First-principles data

Compound  Symmetry  Method  Electronic heat capacity coefficient γ [mJ/(mol K²)]
AlMo$_{2}$W  P4/mmm  PBEsol+DMFT  9.724